DFT results

Fe14ZnGa [Cmmm] by DFT-r2SCAN → cell volume per atom 11.9 Å³/atom
LaIrI [P-3m1] by r2SCAN+rVV10 → cell volume per atom 31.8 Å³/atom
RhTi4S8 [C2/m] by DFT-r2SCAN → cell volume per atom 17.8 Å³/atom
InAsTe3 [P21/m] by vdW-DF-cx → cell volume per atom 29.1 Å³/atom
Ti7MnB8 [Cm] by PET-OMat-S (machine-learned potential) → cell volume per atom 10.3 Å³/atom
Sr2Pd6GaSi [C2/m] by DFT-r2SCAN → cell volume per atom 20.4 Å³/atom
ordered Mo0.25W0.75 [Immm], under biaxial strain of +1% in the (010) plane by DFT-HSE06 → cell volume per atom 15.9 Å³/atom
rock-salt strontium telluride [Fm-3m] by DFT (LDA) → cell volume per atom 34.8 Å³/atom
In2AlSb2As [P3m1] by DFT-r2SCAN → cell volume per atom 31.0 Å³/atom
LaZnSi [P-6m2] by PET-OMAD-S (machine-learned potential) → cell volume per atom 21.6 Å³/atom
Ba3Pd4Ge4 [Immm] by DFT-r2SCAN → cell volume per atom 23.9 Å³/atom
CaAc2IrO6 [P21/c] by DFT-r2SCAN → cell volume per atom 14.4 Å³/atom
WOs [Pmma] by DFT-r2SCAN → cell volume per atom 15.0 Å³/atom
SrGaTaO5 [C2/c] by DFT-r2SCAN → cell volume per atom 13.6 Å³/atom
HfAu5Al4 [P4/mmm] by DFT-HSE06 → cell volume per atom 16.8 Å³/atom
RuCo3Al4 [P4/mmm] by MACE-MPA-0 (machine-learned potential) → cell volume per atom 12.1 Å³/atom